First-principles data

compound; space group; case; functional; result
calcium cadmium oxide (Ca₃CdO₄); No. 47; -; GGA-PBEsol; "lowest zone-center optical phonon frequency (negative if imaginary) 106.1 cm-1; mean clamped-ion dielectric constant 4.362; long-wavelength index of refraction (isotropic average) 2.089"
Zr-Ti-Pd compound ZrTiPd; No. 129; +1.6% biaxial strain parallel to (001); GGA-PBEsol; lowest zone-center optical phonon frequency (negative if imaginary) 87.95 cm-1
Ca-In-Pb compound CaIn₂Pb; No. 123; -; GGA-PBEsol; lowest zone-center optical phonon frequency (negative if imaginary) 59.14 cm-1
W-Rh compound W₄Rh; No. 87; -; HSE; lowest zone-center optical phonon frequency (negative if imaginary) 110.9 cm-1
Nb-Ru-In compound Nb₃Ru₄In; No. 166; -; MACE-MPA-0 (machine-learned potential); lowest zone-center optical phonon frequency (negative if imaginary) 92.34 cm-1
scandium silver oxide (ScAgO); No. 129; lattice parameters set to LuAgO values; GGA-PBEsol; lowest zone-center optical phonon frequency (negative if imaginary) 28.83 cm-1
Ni2B; I4/mcm; -2.4% uniaxial strain along [001]; HSE; lowest zone-center optical phonon frequency (negative if imaginary) 143.4 cm-1
Ca-Cu-In compound CaCuIn₂; No. 63; at a pressure of 2 GPa; GGA-PBEsol; lowest zone-center optical phonon frequency (negative if imaginary) 72.23 cm-1
AuAsTe₄; No. 12; +1.5% uniaxial deformation along [100]; r²SCAN; lowest zone-center optical phonon frequency (negative if imaginary) 14.18 cm-1
strontium calcium bismuth sulfide (Sr₂Ca₂Bi₂S); No. 139; -1.5% uniaxial deformation along [001]; PET-MAD-S 1.6 (machine-learned potential); lowest zone-center optical phonon frequency (negative if imaginary) 48.74 cm-1
thallium manganese fluoride (TlMnF₆); No. 148; lattice parameters set to TlCoF₆ values; PET-OMat-S (machine-learned potential); lowest zone-center optical phonon frequency (negative if imaginary) -573.1 cm-1
Ti-Zr-Zn compound Ti₂ZrZn; No. 99; -; GGA-PBEsol; "lowest zone-center optical phonon frequency (negative if imaginary) 134.0 cm-1; phonon-limited in-plane resistivity ρab at 300 K 45.81 uOhm cm; phonon contribution to the c-axis resistivity at 300 K 80.91 uOhm cm; electron-phonon coupling strength λ 0.708; mean free path of electrons at 300 K 2.439 nm"
Hf2GeS4Se2; Cm; -1% uniaxial strain along [010]; rVV10; lowest zone-center optical phonon frequency (negative if imaginary) -48.78 cm-1
Li₄HF₃; No. 221; -; PET-MAD-S 1.6+D3(BJ) (machine-learned potential); lowest zone-center optical phonon frequency (negative if imaginary) 258.0 cm-1
Al₂In₂PAsSb₂; No. 42; -; PET-OMat-S (machine-learned potential); lowest zone-center optical phonon frequency (negative if imaginary) 53.20 cm-1
La-Au-In-Ga compound LaAuInGa₂; No. 44; -; GGA-PBEsol; "lowest zone-center optical phonon frequency (negative if imaginary) 47.09 cm-1; electron-phonon coupling strength λ 0.332; mean free path of electrons at 300 K 10.12 nm"
rock-salt hafnium carbide; No. 225; ε_biax = +3% in the (111) plane, all other strains zero; PET-OMAD-S (machine-learned potential); lowest zone-center optical phonon frequency (negative if imaginary) 341.9 cm-1
Mg-Mn-Au compound MgMnAu₂; No. 225; -; r²SCAN; lowest zone-center optical phonon frequency (negative if imaginary) 73.56 cm-1
Pb₄SSe₂Te; No. 123; -1% biaxial strain parallel to (001); PET-MAD-S 1.6 (machine-learned potential); lowest zone-center optical phonon frequency (negative if imaginary) -55.29 cm-1
In₅NP₄; No. 160; -1.5% uniaxial deformation along [0001]; r²SCAN; lowest zone-center optical phonon frequency (negative if imaginary) 37.68 cm-1
B₅PAsSb₃; No. 160; -0.75% biaxial strain parallel to (101̄0); HSE; lowest zone-center optical phonon frequency (negative if imaginary) 74.05 cm-1
thallium copper indium chloride (TlCu₂InCl₆); No. 148; at a pressure of 1 GPa; HSE; lowest zone-center optical phonon frequency (negative if imaginary) 37.88 cm-1
Rb-K-Au-Bi compound Rb₂KAu₃Bi₂; No. 166; at a pressure of 2 GPa; MACE-MPA-0 (machine-learned potential); lowest zone-center optical phonon frequency (negative if imaginary) 19.91 cm-1
ScBi₂SbS₆; No. 1; -; GGA-PBEsol; "lowest zone-center optical phonon frequency (negative if imaginary) 36.53 cm-1; mean clamped-ion dielectric constant 11.30; long-wavelength index of refraction (isotropic average) 3.361"